Crystal; Space group; Theory; Result
Ba2InCoO5; Imma; PBE+U; "unit-cell volume 578.9 Å³; number of atoms in the cell 36"
Sc2Co3Si; No. 194; SOGGA; unit-cell volume (Z = 2) 156.1 Å³
Ru5Pt; P-62m; r2SCAN meta-GGA; "unit-cell volume 82.56 Å³; number of atoms in the cell 6"
GaBP2; P3m1; MACE-MPA-0 (machine-learned potential); "unit-cell volume 62.89 Å³; number of atoms in the cell 4"
Ta49As6Se17; No. 25; r2SCAN+rVV10; "unit-cell volume 1323 Å³; number of formula units Z 1"
rhombohedral perovskite barium cerate; -; r2SCAN+rVV10; "unit-cell volume (hexagonal axes) 509.7 Å³; number of formula units Z 6; volume per atom 16.99 Å³"
MnPdSb6; No. 12; r2SCAN meta-GGA; "unit-cell volume 860.2 Å³; number of formula units Z 4"
NiAu2ZrO4; No. 123; r2SCAN+U; unit-cell volume (Z = 2) 200.0 Å³
hcp zirconium; -; r2SCANh; "unit-cell volume (2 atoms) 47.14 Å³; volume per atom 23.57 Å³"
LiAc4Ti3O12; P-1; r2SCAN+U; unit-cell volume (Z = 1) 255.2 Å³
zinc-blende InP; F-43m; GFN1-xTB (tight binding); unit-cell volume (8 atoms) 213.3 Å³
NbZn2Tl; P4/mmm; DFT (PBEsol); unit-cell volume (Z = 1) 67.23 Å³
TaNbO2I6; Cm; rVV10; unit-cell volume (20 atoms) 626.5 Å³
Al2O3; R3m; DFT (PBEsol); "unit-cell volume (hexagonal axes, 15 atoms) 137.0 Å³; volume per atom 9.132 Å³"
Ag9Cu; Pmmm; EAM (force field); "unit-cell volume 166.1 Å³; number of formula units Z 1; volume per atom 16.61 Å³"
Pd2S3Cl; No. 12; r2SCAN+rVV10; "unit-cell volume 473.0 Å³; number of formula units Z 4"
Lu3AsSe3; R3m; PET-OMat-S (machine-learned potential); unit-cell volume (hexagonal axes, 21 atoms) 505.6 Å³
Al4BAs5; I-4m2; HSE06 hybrid DFT; "unit-cell volume 417.9 Å³; number of formula units Z 2; volume per atom 20.89 Å³"
Mg3CdS4; No. 65; r2SCAN-L; "unit-cell volume 290.1 Å³; number of formula units Z 2"
Tl4C2Se5S; P1; DFT (PBEsol); unit-cell volume (12 atoms) 303.3 Å³
Hf4PdAl; No. 97; r2SCAN+rVV10; unit-cell volume (12 atoms) 235.1 Å³
Cr3B4; Immm; DFT (PBEsol); unit-cell volume (Z = 2) 108.9 Å³
Au7Cu; No. 139; PET-OMat-S (machine-learned potential); "unit-cell volume 275.8 Å³; number of formula units Z 2"
Sr6CuN; No. 12; r2SCAN meta-GGA; unit-cell volume (16 atoms) 629.7 Å³
Cs34Sr7S24; P1; r2SCAN meta-GGA; unit-cell volume (Z = 1) 2729 Å³
NiRe2O6; No. 136; r2SCAN meta-GGA; "unit-cell volume 185.2 Å³; number of atoms in the cell 18"
SrMg2Ir4Si4; No. 121; MS0; "unit-cell volume (22 atoms) 391.1 Å³; volume per atom 17.78 Å³"
Ce2ZrO6; P-3m1; DFT (PBEsol); unit-cell volume (9 atoms) 111.1 Å³
InTa3Bi5; No. 191; PET-OMat-S (machine-learned potential); unit-cell volume (9 atoms) 261.9 Å³
CaSi4O9; No. 2; r2SCAN meta-GGA; "unit-cell volume 377.4 Å³; number of atoms in the cell 28"
Ag2CuRu; No. 119; DFT (PBEsol); "unit-cell volume 117.3 Å³; number of atoms in the cell 8; volume per atom 14.66 Å³"
Ta2SbSe2; No. 160; r2SCAN+rVV10; unit-cell volume (hexagonal axes, Z = 3) 321.9 Å³